Computed values

compound & symmetry & theory & result \\
\hline
Se2I & C2/m & rev-vdW-DF2 & conventional cell volume 371.9 Å³; number of atoms in the cell 12; volume per atom 30.99 Å³ \\
MgLi & R-3m & MACE-MPA-0 (machine-learned potential) & unit-cell volume (hexagonal axes, Z = 3) 121.9 Å³; volume per atom 20.31 Å³ \\
Zn$_3$Mg$_2$S$_4$Se & Imm2 & r²SCAN & unit cell volume 428.3 Å³; number of formula units Z 2 \\
RbAcHf$_2$O$_6$ (rubidium actinium hafnium oxide) & Pmn2$_1$ & r²SCAN & cell volume V (Z = 2) 284.8 Å³ \\
HfSiO$_4$ & P2 & r²SCAN & conventional cell volume (18 atoms) 276.1 Å³ \\
Ti$_2$NbVO$_8$ (titanium niobium vanadium oxide) & C222 & PET-OMat-S (machine-learned potential) & volume of the unit cell (Z = 2) 297.0 Å³ \\
intermetallic LaAg$_5$ & P6/mmm & PBEsol & volume of the unit cell (Z = 1) 122.5 Å³ \\
TaNb2TiCo8 & P3m1 & PET-OMat-S (machine-learned potential) & unit cell volume (12 atoms) 150.5 Å³ \\
CoGe2 & Cmce & r²SCAN & unit cell volume 338.9 Å³; number of atoms in the cell 24; volume per atom 14.12 Å³ \\
CaNiSi (calcium nickel silicide) & Pnma & r²SCAN & conventional cell volume 203.3 Å³; number of formula units Z 4 \\
Fe$_3$CrO$_8$H$_4$ & R3m & r2SCAN+rVV10 & unit cell volume (hexagonal axes) 436.3 Å³; number of formula units Z 3; volume per atom 9.090 Å³ \\
marcasite FeTe2 & Pnnm & SevenNet-l3i5 (machine-learned potential) & unit-cell volume (6 atoms) 128.0 Å³ \\
YAu2Sn & Fm-3m & r²SCAN & unit cell volume 342.9 Å³; number of atoms in the cell 16 \\
BaCaSnBi & Pmmm & HSE06 & unit cell volume (4 atoms) 135.4 Å³; volume per atom 33.85 Å³ \\
NiPd$_3$Ge$_2$Si$_2$ & Pm & PBE & cell volume V (8 atoms) 122.6 Å³ \\
WCdAl2 & I4/mmm & PET-OMat-S (machine-learned potential) & conventional cell volume (Z = 2) 133.1 Å³ \\
intermetallic SmTl$_3$ & Pm$\bar{3}$m & r²SCAN & volume of the conventional unit cell 108.0 Å³; number of atoms in the cell 4 \\
ZrMn$_6$GaSi$_5$ (zirconium manganese gallium silicide) & P$\bar{6}$m2 & r²SCAN & cell volume (13 atoms) 172.0 Å³; volume per atom 13.23 Å³ \\
intermetallic CaPb$_3$ & Pm$\bar{3}$m & PET-OMAD-S (machine-learned potential) & unit-cell volume (4 atoms) 115.0 Å³ \\
Ti$_3$Zr$_3$C$_4$ (titanium zirconium carbide) & P3m1 & LDA & cell volume V 134.4 Å³; number of formula units Z 1 \\
Cs2Ba(TeO3)2 & R-3m & r2SCAN+rVV10 & unit cell volume (hexagonal axes) 755.4 Å³; number of atoms in the cell 33 \\
Tl$_3$PbNi$_4$O$_{14}$ (thallium lead nickel oxide) & Pmma & r²SCAN & volume of the unit cell 471.7 Å³; number of atoms in the cell 44 \\
Y2TiSnO6 & P21/m & r2SCAN+rVV10 & volume of the unit cell 558.4 Å³; number of formula units Z 4; volume per atom 13.96 Å³ \\
TaPd2P2 & P-3m1 & PBEsol & volume of the conventional unit cell (5 atoms) 76.94 Å³ \\
Y$_5$Sc$_4$GaGe$_3$ (yttrium scandium gallium germanide) & Cm & r²SCAN & volume of the unit cell (26 atoms) 630.0 Å³ \\
Mg$_4$ZnSe$_5$ (magnesium zinc selenide) & R3m & HSE06 & conventional cell volume (hexagonal axes) 771.5 Å³; number of formula units Z 3 \\
Rb4LiSn8TeI3Cl16 & No. 1 & HSEsol & volume of the unit cell (33 atoms) 1095 Å³ \\
rocksalt ZrC & - & r²SCAN & unit cell volume 104.6 Å³; number of formula units Z 4 \\
W$_2$MoTaN$_4$ (tungsten molybdenum tantalum nitride) & P3m1 & PBE & volume of the unit cell (Z = 1) 83.06 Å³ \\
LiGaF$_4$ (lithium gallium fluoride) & P3 & r²SCAN & volume of the unit cell 185.9 Å³; number of atoms in the cell 18 \\
ScIrTe (scandium iridium telluride) & F$\bar{4}$3m & PBE & cell volume V 255.0 Å³; number of atoms in the cell 12; volume per atom 21.25 Å³ \\
lithium mercury tin telluride (Li2HgSnTe4) & I-42m, tetragonal & r²SCAN & unit cell volume (16 atoms) 528.0 Å³ \\